| compound | space group | functional | lowest optical phonon at the zone centre (negative if imaginary) [cm⁻¹] |
|---|---|---|---|
| Al₃AgTi₂ | No. 156 | DFT-PBEsol | 54.94 |